DFT results

When Br4Cl2Cs2Ti [C2/m] is calculated with r2SCAN+rVV10 shifted to the HSE06 gap, the static refractive index n(0) is 2.00, the high-frequency dielectric constant is 4.01, the index of refraction at 589 nm is 2.15, the birefringence in the long-wavelength limit is 0.079, the birefringence value (Δn) at λ = 589 nm is 0.134 and the Vd is 6.5.